HfTi3Ni2 (Cmcm) was studied in r²SCAN, where its magnetisation equals 0.068 T and its spin polarisation at Fermi level equals -2 %. AgBaMgSr (Amm2) was studied in r²SCAN, where its magnetisation equals 0.011 T and its spin polarisation at Fermi level equals -12 %. Within r²SCAN, Cu3MnS2Se2 (C2) is found to have a magnetisation of 0.15 T and a spin polarisation at Fermi level of 76 %. Li2NiRhO4 (P2/m) was studied in r2SCAN+U, where its magnetisation equals 0.16 T and its spin polarisation at Fermi level equals 100 %. Within r²SCAN, AgMn3Ni12 (P4/mmm) is found to have a magnetisation of 1.19 T and a spin polarisation at Fermi level of -59 %. Within r²SCAN, BaCa2PtY (P4/mmm) is found to have a magnetisation of 0.015 T and a spin polarisation at Fermi level of 13 %. BiK4Np3S8 (R-3m) was studied in r2SCAN+rVV10, where its magnetisation equals 0.32 T. Within r2SCAN+U, usovite-type Ba2CaCr2CuF14 is found to have a magnetisation of 0.22 T. SnTe8V4 (F-43m) was studied in r2SCAN+rVV10, where its magnetisation equals 0.25 T and its spin polarisation at Fermi level equals 87 %. B3F12Pu (P63/m) was studied in r²SCAN, where its magnetisation equals 0.28 T. Li5Mn2NiO8 (C2/m) was studied in r2SCAN+U, where its magnetisation equals 0.62 T. PoS2V (C2/m) was studied in r2SCAN+rVV10, where its magnetisation equals 0.14 T and its spin polarisation at Fermi level equals 51 %.